DFT results

With r²SCAN, we obtain for Sc8InAl2 in Immm an energy above hull of 80 meV/atom, a cohesive energy of 4.07 eV/atom, a states at Fermi level of 0.71 per eV per atom, an unenhanced Sommerfeld coefficient of 18.4 mJ/(mol K²) and a density of 3.51 g/cm³. Calculations on Li₂O₃₉V₁₈ in C2/m with r2SCAN+U yield an energy above hull of 29 meV/atom, a states at Fermi level of 0.10 per eV per atom, an unenhanced Sommerfeld coefficient of 13.6 mJ/(mol K²) and a density of 3.87 g/cm³. With r2SCAN+rVV10, we obtain for RbAm2Cl6 in P-31m an energy above hull of 57 meV/atom, a cohesive energy of 4.00 eV/atom, a states at Fermi level of 0.53 per eV per atom, an unenhanced Sommerfeld coefficient of 11.34 mJ/(mol K²), a density of 4.24 g/cm³ and a formation energy with spin-orbit coupling of -2.444 eV/atom. With r²SCAN, we obtain for Pd₂Si₂Sr in I4/mmm an energy above hull of 0.0 meV/atom, a cohesive energy of 4.63 eV/atom, a states at Fermi level of 0.54 per eV per atom, an unenhanced Sommerfeld coefficient of 6.40 mJ/(mol K²) and a density of 6.40 g/cm³. With r²SCAN, we obtain for As₆IrRh in C2/m an energy above hull of 0.0 meV/atom, a cohesive energy of 4.22 eV/atom, a states at Fermi level of 0.001 per eV per atom, an unenhanced Sommerfeld coefficient of 0.024 mJ/(mol K²), a density of 8.03 g/cm³ and a formation energy with spin-orbit coupling of -0.492 eV/atom. With r²SCAN, we obtain for CaLa₄Y₁₅ in P4/mmm an energy above hull of 56 meV/atom, a cohesive energy of 3.92 eV/atom, a states at Fermi level of 0.92 per eV per atom, an unenhanced Sommerfeld coefficient of 43.6 mJ/(mol K²) and a density of 4.58 g/cm³. Calculations on Fe₂MnSn in I4mm with r²SCAN yield an energy above hull of 132 meV/atom, a cohesive energy of 3.85 eV/atom, a states at Fermi level of 0.53 per eV per atom, an unenhanced Sommerfeld coefficient of 5.04 mJ/(mol K²), a density of 8.09 g/cm³ and a formation energy with spin-orbit coupling of 0.107 eV/atom. With r²SCAN, we obtain for Pt3AgZn6 in P21/m an energy above hull of 67 meV/atom, a cohesive energy of 3.27 eV/atom, a states at Fermi level of 0.29 per eV per atom, an unenhanced Sommerfeld coefficient of 6.7 mJ/(mol K²), a density of 12.49 g/cm³ and a formation energy with spin-orbit coupling of -0.372 eV/atom.